Calculated properties

MACE-MPA-0 (machine-learned potential) run on cubic LiSrIn3P4 in #215 finished: cell volume V (Z = 1) = 240.9 Å³
r2SCAN run on orthorhombic Sc3CuO in #63 finished: unit cell volume = 323.4 Å³, number of atoms in the cell = 20, volume per atom = 16.17 Å³
r2SCAN run on Cs2HgPdF6 in P4/mmm finished: unit cell volume = 180.3 Å³, number of formula units Z = 1
r2SCAN run on Li4Sr4Sb3As in Pmc21 finished: unit-cell volume = 636.5 Å³, number of formula units Z = 2
r2SCAN run on C15 HfCo2 in Fd-3m finished: cell volume (Z = 8) = 327.1 Å³
r2SCAN run on orthorhombic BaCu4Al in #65 finished: unit-cell volume = 211.1 Å³, number of formula units Z = 2, volume per atom = 17.59 Å³
r2SCAN run on tetragonal KNbO2F in #123 finished: unit-cell volume = 68.25 Å³, number of atoms in the cell = 5
non-SCC DFTB (tight binding) run on monoclinic SiO2 in #9 finished: unit cell volume = 343.4 Å³, number of formula units Z = 8